DFT results

DFT-r2SCAN predicts that Ce5CuSn3 (space group P63/mcm) has a m(Sn) of -0.11 Bohr magnetons.